Simulation summary

DFT-r2SCAN gives SrMg2Zn3 in Cmcm a cell volume V (Z = 4) of 538.8 Å³ and a volume per atom of 22.45 Å³.
DFT-HSE06 predicts that Mn4Co3Ni in Amm2 (remark: doubtful: a missing or small moment may come from starting with too little spin, or none) has a volume of the unit cell (16 atoms) of 160.4 Å³ and a volume per atom of 10.02 Å³.